DFT results

delafossite ScCuO₂ (R3̄m, rhombohedral) by PET-OMat-S (machine-learned potential) => volume of the conventional unit cell (hexagonal axes) 156.7 Å³, number of formula units Z 3, volume per atom 13.06 Å³